Simulation summary

r2SCAN+rVV10 run on titanium telluride (Ti₃Te₄) [#12] finished: energy above hull = 0.0 meV/atom, cohesive energy = 4.41 eV/atom, states at Fermi level = 0.55 per eV per atom, unenhanced Sommerfeld coefficient = 9.03 mJ/(mol K²), density = 6.30 g/cm³, formation energy with spin-orbit coupling = -0.867 eV/atom
r2SCAN+U+rVV10 run on rubidium silver manganese bromide (RbAg₂MnBr₆) [#1] finished: energy above hull = 67 meV/atom, states at Fermi level = 0.30 per eV per atom, unenhanced Sommerfeld coefficient = 7.2 mJ/(mol K²), density = 4.67 g/cm³
r2SCAN+U run on cerium plutonium bromide (CePu₂Br₈) [#8] finished: energy above hull = 28 meV/atom, states at Fermi level = 1.28 per eV per atom, unenhanced Sommerfeld coefficient = 33.1 mJ/(mol K²), density = 5.76 g/cm³, states at Fermi level with spin-orbit coupling = 1.23 per eV per atom
r2SCAN run on intermetallic Y₃Ag₂Sn₄ [#12] finished: energy above hull = 65 meV/atom, cohesive energy = 4.05 eV/atom, states at Fermi level = 0.27 per eV per atom, unenhanced Sommerfeld coefficient = 5.76 mJ/(mol K²), density = 7.10 g/cm³, formation energy with spin-orbit coupling = -0.594 eV/atom
r2SCAN run on AcCu2Al [R-3m] finished: energy above hull = 0.0 meV/atom, cohesive energy = 4.05 eV/atom, states at Fermi level = 0.58 per eV per atom, unenhanced Sommerfeld coefficient = 5.48 mJ/(mol K²), density = 7.47 g/cm³, formation energy with spin-orbit coupling = -0.328 eV/atom
r2SCAN run on scandium hafnium aluminum carbide (Sc₂HfAlC) [#123] finished: energy above hull = 31 meV/atom, cohesive energy = 5.78 eV/atom, states at Fermi level = 0.37 per eV per atom, unenhanced Sommerfeld coefficient = 4.35 mJ/(mol K²), density = 5.71 g/cm³, formation energy with spin-orbit coupling = -0.659 eV/atom
r2SCAN run on potassium neptunium iridium oxide (K₂NpIr₃O₁₂) [#166] finished: energy above hull = 51 meV/atom, cohesive energy = 4.92 eV/atom, states at Fermi level = 0.23 per eV per atom, unenhanced Sommerfeld coefficient = 9.7 mJ/(mol K²), density = 6.64 g/cm³
r2SCAN run on sodium strontium rhodium oxide (NaSr₃RhO₆) [#167] finished: energy above hull = 0.0 meV/atom, cohesive energy = 4.90 eV/atom, states at Fermi level = 0.19 per eV per atom, unenhanced Sommerfeld coefficient = 4.8 mJ/(mol K²), density = 5.26 g/cm³
r2SCAN run on intermetallic Fe₅Al [#123] finished: energy above hull = 48 meV/atom, cohesive energy = 4.58 eV/atom, states at Fermi level = 0.61 per eV per atom, unenhanced Sommerfeld coefficient = 8.58 mJ/(mol K²), density = 7.05 g/cm³
r2SCAN run on Zr₃Co₃Ge₃H₂ [#189] finished: energy above hull = 14 meV/atom, cohesive energy = 4.90 eV/atom, states at Fermi level = 0.43 per eV per atom, unenhanced Sommerfeld coefficient = 11.2 mJ/(mol K²), density = 7.86 g/cm³
r2SCAN run on Ta4AuZnC2 [P-6m2] finished: energy above hull = 114 meV/atom, cohesive energy = 6.96 eV/atom, states at Fermi level = 0.47 per eV per atom, unenhanced Sommerfeld coefficient = 8.80 mJ/(mol K²), density = 14.49 g/cm³, formation energy with spin-orbit coupling = -0.480 eV/atom
r2SCAN run on intermetallic Mg₁₄AlBi [#38] finished: energy above hull = 60 meV/atom, cohesive energy = 1.86 eV/atom, states at Fermi level = 0.34 per eV per atom, unenhanced Sommerfeld coefficient = 12.8 mJ/(mol K²), density = 2.64 g/cm³, formation energy with spin-orbit coupling = 0.013 eV/atom